Computed values

With r2SCAN meta-GGA, we obtain for LaHfZrN3 (space group P21/m) a computed band gap with spin-orbit coupling of 0.00 eV.
Calculations on TiRuRhIn (space group F-43m, cubic) with HSE06 hybrid DFT yield a computed band gap with spin-orbit coupling of 0.00 eV.
With r2SCAN meta-GGA, we obtain for In3Ga12Sn (space group P4/mmm, tetragonal) a computed band gap with spin-orbit coupling of 0.00 eV.
Calculations on V12WSi3 (space group Pmmm, orthorhombic) with r2SCAN meta-GGA yield a computed band gap with spin-orbit coupling of 0.00 eV.